DFT results

Crystal	Symmetry	Theory	Result
LaFeIrO6	P312	r2SCAN+U	EFG Vzz (O) 6.36 ×10²¹ V/m²; EFG asymmetry (O) 0.24; modulus of the oxygen nuclear quadrupole coupling e²Qq/h 3.94 MHz; highest ν_NQR(O) 1.17 MHz
TiRhCu	C2/c	r2SCAN meta-GGA	EFG Vzz (Ti) 1.98 ×10²¹ V/m²; EFG asymmetry (Ti) 0.49; modulus of the titanium nuclear quadrupole coupling e²Qq/h 11.8 MHz; highest ν_NQR(Ti) 2.47 MHz; EFG Vzz (Rh) 9.90 ×10²¹ V/m²; EFG asymmetry (Rh) 0.83
ScV6Ge6	P6/mmm	r2SCAN meta-GGA	EFG Vzz (Sc) -1.72 ×10²¹ V/m²; EFG asymmetry (Sc) 0.00; modulus of the scandium nuclear quadrupole coupling e²Qq/h 9.15 MHz; highest ν_NQR(Sc) 1.96 MHz; EFG Vzz (V) -6.19 ×10²¹ V/m²; EFG asymmetry (V) 0.75
Tl2AgHgCl6	C2/m	r2SCAN+rVV10	EFG Vzz (Tl) -3.06 ×10²¹ V/m²; EFG asymmetry (Tl) 0.12
Ca3Y	P-6m2	r2SCAN meta-GGA	EFG Vzz (Y) -0.13 ×10²¹ V/m²; EFG asymmetry (Y) 0.00
K4LaCe3S8	R-3m	r2SCAN+rVV10	EFG Vzz (La) 6.04 ×10²¹ V/m²; EFG asymmetry (La) 0.00; modulus of the lanthanum nuclear quadrupole coupling e²Qq/h 30.1 MHz; highest ν_NQR(La) 6.45 MHz
MgIn5	C2/m	r2SCAN meta-GGA	EFG Vzz (Mg) 0.39 ×10²¹ V/m²; EFG asymmetry (Mg) 0.20; modulus of the magnesium nuclear quadrupole coupling e²Qq/h 1.90 MHz; highest ν_NQR(Mg) 0.565 MHz
Sr3Mn2PuO9	P-3m1	r2SCAN+U	EFG Vzz (Mn) 0.43 ×10²¹ V/m²; EFG asymmetry (Mn) 0.32; modulus of the manganese nuclear quadrupole coupling e²Qq/h 3.47 MHz; highest ν_NQR(Mn) 1.02 MHz